First-principles data

compound & symmetry & case & theory & remark & result & experimental value \\
\hline
sphalerite ZnTe & - & on the r2SCAN+rVV10 structure & HSE06, changed by as much as spin-orbit coupling changes the semilocal one & - & calculated bandgap energy 2.05 eV & band gap 2.28 eV (cubic, 300 K, direct) \\
C$_{16}$H$_{12}$N$_{4}$O$_{4}$Zn & C2/c, no. 15 & - & r2SCAN+rVV10 & - & 44 component of the elastic stiffness tensor in Voigt notation 5.3 GPa; 55 component of the elastic stiffness tensor in Voigt notation 16.1 GPa; 66 component of the elastic stiffness tensor in Voigt notation 11.1 GPa; 15 component of the elastic stiffness tensor in Voigt notation -5.0 GPa; 25 component of the elastic stiffness tensor in Voigt notation 9.6 GPa; 35 component of the elastic stiffness tensor in Voigt notation 5.1 GPa & - \\
Ti$_{5}$CoSb$_{2}$ & I4/mcm, no. 140 & - & DFT-r2SCAN & - & N_3d(E$_{F}$) of Ti in states/(eV·Ti atom) 1.20; N_3d(E$_{F}$) of Co in states/(eV·Co atom) 0.67; N_5s(E$_{F}$) of Sb in states/(eV·Sb atom) 0.010; N_5p(E$_{F}$) of Sb in states/(eV·Sb atom) 0.072 & - \\
AgIn3As2S2 & P-4m2 & (114) surface, ending in AgIn3As2S2 over AgIn3As2S2 & r2SCAN+rVV10 & - & direction-averaged surface stress (tensile positive) 0.4 N/m & - \\
Y$_{2}$AuCu & P4/mmm, no. 123 & - & PET-MAD-S 1.6 (machine-learned potential) & - & B$_{0}$ 78 GPa & - \\
CdZn2Se2Te & P3m1 & - & DFT-r2SCAN & - & mean atomic volume 26.6 Å3/atom & - \\
Ca$_{2}$PdCuP$_{2}$ & P-6m2, no. 187 & - & MS1 & - & DOS within ~0.2 eV of E$_{F}$ 0.181 states/eV per atom & - \\
GdHg$_{3}$ & P6$_{3}$/mmc, no. 194 & - & DFT-r2SCAN & - & bare conduction-electron plasma energy E$_{p}$ 4.69 eV; unscreened plasma energy (minimum over polarisation directions) 4.56 eV; first (lowest) plasmon energy 11.40 eV; plasmonic figure of merit −ε′/ε″ at 633 nm 0.63; total solar absorptance of an opaque surface 31 %; visible light transmittance of a 10 nm film 29 % & - \\
C6H8Cl2N2O2Zn & Pc & - & r2SCAN+rVV10 & - & energy above the ground-state hull 198 meV per atom; atomisation energy per atom 4.50 eV atom⁻¹; crystal density 1.92 g cm⁻³ & - \\
TiV6Mo5 & Cmmm & (010) surface, 6.5 Å film & DFT-r2SCAN & - & surface energy σ 2.87 J/m2 & - \\
HfNbAg & P4/nmm & - & DFT-r2SCAN & - & ⟨ε$_{2}$^inter⟩ (800–2500 nm) 26 & - \\
Li3FeF6 & Pna21 & at 300 K & r2SCAN+U & - & κ$_{ph}$ ∥ a 1.6 W/(m K); lattice thermal conductivity along the b axis 2.1 W/(m K); κ$_{L}$,c 2.3 W/(m K) & - \\
Ti$_{2}$Mn$_{2}$RhIrGa$_{2}$ & P-4m2, no. 115 & - & DFT-r2SCAN & - & shortest Mn–Ga bond length 2.65 angstrom; shortest Rh–Ga bond length 2.65 angstrom; shortest Ti–Ir bond length 2.65 angstrom; shortest Ti–Mn bond length 2.65 angstrom & - \\
Y$_{4}$Au$_{3}$Ge & Pmm2, no. 25 & - & DFT-r2SCAN & - & current spin polarisation (positive for majority spin) 0.00 %; minimum plasma frequency over all directions 1.18 eV; largest principal value of the plasma frequency tensor 4.15 eV; resistivity × mean free path (ρλ) 25.0 10⁻¹⁶ Ω m²; product of bulk resistivity and mean free path along the most favourable axis 12.4 10⁻¹⁶ Ω m²; worst-axis ρλ product 118.6 10⁻¹⁶ Ω m² & - \\
YInS$_{3}$ & Ama2, no. 40 & - & DFT-HSE06 & - & calculated bandgap energy 3.03 eV & - \\
Heusler HfPd$_{2}$Sn & Fm-3m, no. 225 & - & DFT (LDA) & - & ΔE$_{f}$ -0.75 eV atom⁻¹ & - \\
ScSn & Cmcm & wavelength: 633, thickness: 10 & r2SCAN, from the optical spectrum & - & Drude plasma frequency 3.67 eV & - \\
YScCr$_{2}$Si$_{2}$C & Cm, no. 8 & - & DFT-r2SCAN & - & 11 component of the elastic stiffness tensor in Voigt notation 217 GPa; 12 component of the elastic stiffness tensor in Voigt notation 53.2 GPa; 13 component of the elastic stiffness tensor in Voigt notation 60.5 GPa; 22 component of the elastic stiffness tensor in Voigt notation 167 GPa; 23 component of the elastic stiffness tensor in Voigt notation 81.3 GPa; 33 component of the elastic stiffness tensor in Voigt notation 217 GPa & - \\
SrLaAlO$_{4}$ & I4mm, no. 107 & - & DFT-r2SCAN & - & Fröhlich coupling constant α for electrons 2.38; electron-polaron binding energy E$_{b}$ 166 meV; electron polaron effective mass 1.1 m_0; average LO phonon energy 67 meV & - \\
TiTaMnNi & F-43m, no. 216 & - & DFT-PBEsol & - & lowest optical phonon frequency at Γ (imaginary shown as negative) 175.4 1/cm & - \\
Mn$_{3}$Fe$_{8}$Si$_{5}$ & Pm-3m, no. 221 & - & DFT-r2SCAN & - & DOS within ~0.4 eV of E$_{F}$ 0.531 states/eV per atom; spin polarisation near the Fermi level 90.93 %; max. atomic spin moment m$_{s}$ 2.953 μ_B & - \\
IrCu$_{2}$ & P-3m1, no. 164 & - & DFT-r2SCAN & - & Re ε$_{r}$ at 633 nm wavelength -13; ε$_{2}$ at 633 nm 28 & - \\
Ni2InGa & P4/mmm & - & DFT-r2SCAN & - & imaginary part of the interband dielectric function at 3 eV 8.7; imaginary part of the interband dielectric function at 5 eV 16 & - \\
Cu$_{2}$O & Aem2, no. 39 & (100)-oriented surface & r2SCAN+U & - & surface energy σ 1.01 J/m2 & - \\
PbCdSiS$_{4}$ & Ama2, no. 40 & - & r2SCAN+rVV10 & - & calculated bandgap energy 2.72 eV & - \\
α-quartz SiO$_{2}$ & - & interstitial bromine diffusion, q = +1 & DFT-r2SCAN & this method missed its lab check & activation energy for migration along [0 0 1] 0.47 eV & - \\
ZrGe$_{4}$SiN$_{8}$ & R3m, no. 160 & - & PET-OMat-S (machine-learned potential) & - & ΔE$_{f}$ -0.27 eV atom⁻¹ & - \\
Fm-3m AgBr(111) on R-3m TlBiS2(0001) & - & - & r2SCAN+rVV10 & - & interface separation energy 0.67 J/m2; shortest nearest-neighbour distance across the interface 2.76 angstrom; interfacial dipole 1.85 eV & - \\
BaCe(PO4)2 & C2 & - & DFT-r2SCAN & - & principal component of the electric field gradient at the phosphorus site -2.40 ×10²¹ V/m²; EFG asymmetry parameter η at the P site 0.44 & - \\
TiOBr & Pmmn, no. 59 & at 600 K & r2SCAN+U+rVV10 & - & median group speed of heat-carrying modes in the direction of best heat conduction 2.9 km s⁻¹; median relaxation time of heat-carrying phonons along the highest-κ direction 1.5 ps & - \\
Ti8Nb & I4/mmm & - & DFT-r2SCAN & - & N_3d(E$_{F}$) of Ti in states/(eV·Ti atom) 1.33; N_4d(E$_{F}$) of Nb in states/(eV·Nb atom) 1.03 & - \\
BaGaF5 & P212121 & S on F's site, site 4a at 0.02 0.86 0.0, in the growth that favours it most & r2SCAN with HSE06 band edges & further charges may be stable & charge-state +3 formation energy (E$_{F}$ at the VB maximum) -6.33 eV; charge-state +2 formation energy (E$_{F}$ at the VB maximum) -3.45 eV; charge-state +1 formation energy (E$_{F}$ at the VB maximum) -1.04 eV; charge-state 0 formation energy (E$_{F}$ at the VB maximum) 2.43 eV; charge-state -1 formation energy (E$_{F}$ at the VB maximum) 6.72 eV & - \\